Calculated properties

Crystal & Space group & Method & Result \\
\hline
Na$_2$Au$_2$TeSe & #99 & PET-MAD-S 1.6 (machine-learned potential) & conventional cell volume 141.8 Å³; number of atoms in the cell 6 \\
Mg$_3$Zn$_5$Ge$_4$ & #215 & GGA-PBEsol & volume of the conventional unit cell 224.5 Å³; number of formula units Z 1; volume per atom 18.71 Å³ \\
IrAgCu$_2$ & #25 & HSE06 & conventional cell volume (4 atoms) 56.18 Å³ \\
CeGd$_2$In$_3$ & #123 & PBEsol+U & conventional cell volume 154.8 Å³; number of formula units Z 1; volume per atom 25.80 Å³ \\